Computed values

When CCo4Mn2Zn2 [I4/mmm] is calculated with r²SCAN, the Drude plasma energy ħΩ_p is 3.52 eV, the rms Fermi velocity ⟨v_F²⟩^(1/2) is 3.26 ×10⁵ m/s, the resistivity–mean free path product (ρλ) is 15.1 ×10⁻¹⁶ Ω m², the smallest principal plasma frequency is 3.13 eV, the maximum plasma frequency is 3.69 eV and the ρλ along the most favorable axis is 14.2 ×10⁻¹⁶ Ω m². When AlNi3Si2 [P-3m1] is calculated with r²SCAN, the Drude plasma energy ħΩ_p is 6.12 eV, the rms Fermi velocity ⟨v_F²⟩^(1/2) is 8.40 ×10⁵ m/s, the resistivity–mean free path product (ρλ) is 11.1 ×10⁻¹⁶ Ω m², the smallest principal plasma frequency is 5.73 eV, the maximum plasma frequency is 6.31 eV and the ρλ along the most favorable axis is 10.6 ×10⁻¹⁶ Ω m². We ran r²SCAN on AgCu2Sb2Sr [P-3m1] and found that its Drude plasma energy ħΩ_p is 3.37 eV, its rms Fermi velocity ⟨v_F²⟩^(1/2) is 4.49 ×10⁵ m/s, its resistivity–mean free path product (ρλ) is 20.7 ×10⁻¹⁶ Ω m², its smallest principal plasma frequency is 2.21 eV, its maximum plasma frequency is 3.82 eV and its ρλ along the most favorable axis is 16.3 ×10⁻¹⁶ Ω m². When Co2Fe3Pt3 [Immm] is calculated with r²SCAN, the Drude plasma energy ħΩ_p is 5.24 eV, the rms Fermi velocity ⟨v_F²⟩^(1/2) is 4.66 ×10⁵ m/s, the resistivity–mean free path product (ρλ) is 11.3 ×10⁻¹⁶ Ω m², the smallest principal plasma frequency is 4.90 eV, the maximum plasma frequency is 5.56 eV and the ρλ along the most favorable axis is 9.68 ×10⁻¹⁶ Ω m². When La2Ir4GaAs3 [P-4m2] is calculated with r²SCAN, the Drude plasma energy ħΩ_p is 3.37 eV, the rms Fermi velocity ⟨v_F²⟩^(1/2) is 3.72 ×10⁵ m/s, the resistivity–mean free path product (ρλ) is 17.5 ×10⁻¹⁶ Ω m², the smallest principal plasma frequency is 2.45 eV, the maximum plasma frequency is 3.74 eV and the ρλ along the most favorable axis is 14.6 ×10⁻¹⁶ Ω m². When orthorhombic zirconium ruthenium phosphide is calculated with r²SCAN, the Drude plasma energy ħΩ_p is 2.92 eV, the rms Fermi velocity ⟨v_F²⟩^(1/2) is 2.88 ×10⁵ m/s, the resistivity–mean free path product (ρλ) is 17.6 ×10⁻¹⁶ Ω m², the smallest principal plasma frequency is 2.59 eV, the maximum plasma frequency is 3.35 eV and the ρλ along the most favorable axis is 14.4 ×10⁻¹⁶ Ω m². We ran r²SCAN on Ni12P7Sc2 [P-6] and found that its Drude plasma energy ħΩ_p is 1.80 eV, its rms Fermi velocity ⟨v_F²⟩^(1/2) is 1.70 ×10⁵ m/s, its resistivity–mean free path product (ρλ) is 28.8 ×10⁻¹⁶ Ω m², its smallest principal plasma frequency is 1.13 eV, its maximum plasma frequency is 2.67 eV and its ρλ along the most favorable axis is 14.2 ×10⁻¹⁶ Ω m². We ran r2SCAN+U+rVV10 on Br5CoCu2 [Cm] and found that its Drude plasma energy ħΩ_p is 0.55 eV, its rms Fermi velocity ⟨v_F²⟩^(1/2) is 0.98 ×10⁵ m/s, its resistivity–mean free path product (ρλ) is 176 ×10⁻¹⁶ Ω m², its smallest principal plasma frequency is 0.36 eV, its maximum plasma frequency is 0.68 eV and its ρλ along the most favorable axis is 124 ×10⁻¹⁶ Ω m². When ErGeTi [P4/nmm] is calculated with r²SCAN, the Drude plasma energy ħΩ_p is 2.84 eV, the rms Fermi velocity ⟨v_F²⟩^(1/2) is 4.07 ×10⁵ m/s, the resistivity–mean free path product (ρλ) is 25.9 ×10⁻¹⁶ Ω m², the smallest principal plasma frequency is 1.61 eV, the maximum plasma frequency is 3.29 eV and the ρλ along the most favorable axis is 19.6 ×10⁻¹⁶ Ω m². When AsNi4Sb3Sr2 [P-4m2] is calculated with r²SCAN, the Drude plasma energy ħΩ_p is 3.71 eV, the rms Fermi velocity ⟨v_F²⟩^(1/2) is 4.17 ×10⁵ m/s, the resistivity–mean free path product (ρλ) is 16.8 ×10⁻¹⁶ Ω m², the smallest principal plasma frequency is 2.36 eV, the maximum plasma frequency is 4.23 eV and the ρλ along the most favorable axis is 13.2 ×10⁻¹⁶ Ω m². We ran r²SCAN on LaNiZn [C2/m] and found that its Drude plasma energy ħΩ_p is 3.26 eV, its rms Fermi velocity ⟨v_F²⟩^(1/2) is 3.63 ×10⁵ m/s, its resistivity–mean free path product (ρλ) is 18.4 ×10⁻¹⁶ Ω m², its smallest principal plasma frequency is 2.83 eV, its maximum plasma frequency is 3.52 eV and its ρλ along the most favorable axis is 16.9 ×10⁻¹⁶ Ω m². We ran r²SCAN on Mn2PdS4 [Fd-3m] and found that its Drude plasma energy ħΩ_p is 2.64 eV, its rms Fermi velocity ⟨v_F²⟩^(1/2) is 3.87 ×10⁵ m/s, its resistivity–mean free path product (ρλ) is 28.8 ×10⁻¹⁶ Ω m² and its spin polarization P of the electric current is 84 %. When AgHf10Sb5 [I422] is calculated with r²SCAN, the Drude plasma energy ħΩ_p is 2.44 eV, the rms Fermi velocity ⟨v_F²⟩^(1/2) is 3.17 ×10⁵ m/s, the resistivity–mean free path product (ρλ) is 28.9 ×10⁻¹⁶ Ω m², the smallest principal plasma frequency is 1.59 eV, the maximum plasma frequency is 3.57 eV and the ρλ along the most favorable axis is 14.7 ×10⁻¹⁶ Ω m². We ran r2SCAN+rVV10 on AsLa6P2Se3 [C2/m] and found that its Drude plasma energy ħΩ_p is 3.71 eV, its rms Fermi velocity ⟨v_F²⟩^(1/2) is 6.14 ×10⁵ m/s, its resistivity–mean free path product (ρλ) is 22.8 ×10⁻¹⁶ Ω m², its smallest principal plasma frequency is 3.50 eV, its maximum plasma frequency is 3.84 eV and its ρλ along the most favorable axis is 21.9 ×10⁻¹⁶ Ω m². We ran r²SCAN on BaMg9Zn2 [I41/amd] and found that its Drude plasma energy ħΩ_p is 3.02 eV, its rms Fermi velocity ⟨v_F²⟩^(1/2) is 4.76 ×10⁵ m/s, its resistivity–mean free path product (ρλ) is 28.8 ×10⁻¹⁶ Ω m², its smallest principal plasma frequency is 2.69 eV, its maximum plasma frequency is 3.17 eV and its ρλ along the most favorable axis is 26.5 ×10⁻¹⁶ Ω m². We ran r2SCAN+U on Ca7Mn7O21SrTi [P1] and found that its Drude plasma energy ħΩ_p is 1.40 eV, its rms Fermi velocity ⟨v_F²⟩^(1/2) is 3.28 ×10⁵ m/s, its resistivity–mean free path product (ρλ) is 88.2 ×10⁻¹⁶ Ω m², its smallest principal plasma frequency is 1.28 eV, its maximum plasma frequency is 1.59 eV and its ρλ along the most favorable axis is 73.3 ×10⁻¹⁶ Ω m².